Calculated properties

Compound	Symmetry	Functional	Remark	Result
Ir$_{4}$Os$_{3}$Ru$_{3}$Re$_{2}$	Amm2	r2SCAN meta-GGA	-	net magnetic moment 0.00 μB/formula unit
wolframite-type manganese molybdate	P2/c	HSE06 hybrid DFT	in its own antiferromagnetic order	total spin moment 0.00 μB/formula unit
Ta$_{2}$BaKO$_{6}$	P4/mmm	r2SCAN meta-GGA	-	total spin moment 0.00 μB/formula unit
Al$_{2}$Si$_{2}$O$_{7}$	P$\bar{3}$1m	HSE06 hybrid DFT	-	magnetic moment 0.00 μB/formula unit
RuMnSe$_{2}$	P$\bar{4}$m2	rev-vdW-DF2	other calculations of this phase find no net moment	total spin moment 2.06 μB/formula unit
tetragonal V$_{2}$FeO$_{4}$	-	r2SCANh	-	net moment 0.00 μB per formula unit
Ti$_{2}$MnCdO$_{6}$	R3	PBE+U	another spin order may be lower	total magnetic moment 5.0 μB per formula unit
Pb$_{2}$Zr$_{6}$Hf$_{3}$C$_{6}$	P$\bar{3}$1m	r2SCAN meta-GGA	-	magnetic moment per formula unit 0.00 μB
RhAl$_{4}$F$_{15}$	R$\bar{3}$	r2SCAN meta-GGA	-	magnetic moment 0.00 μB/formula unit
Al$_{2}$Tc	Immm	r2SCAN meta-GGA	-	total spin moment 0.71 μB per formula unit
clinopyroxene CrLiGe$_{2}$O$_{6}$	P2$_{1}$/c	optB86b-vdW	in its own antiferromagnetic order	net moment 0.00 μB per formula unit
MoSrBa$_{2}$O$_{6}$	P2$_{1}$/c	r2SCAN meta-GGA	-	net magnetic moment 0.00 μB per formula unit
MnCd$_{2}$I$_{6}$	P$\bar{3}$1m	DSH	other calculations of this phase find no net moment	magnetic moment 5.00 μB per formula unit
Al$_{3}$CoCr$_{2}$	P4/mmm	r2SCAN+SOC	not the ground state	net magnetic moment 6.38 μB/formula unit
CuMoS2	P21/c	r2SCAN+rVV10	-	magnetic moment 0.00 μB per formula unit
Al$_{3}$Fe$_{2}$	I4/mmm	N12	-	net magnetic moment 0.02 μB per formula unit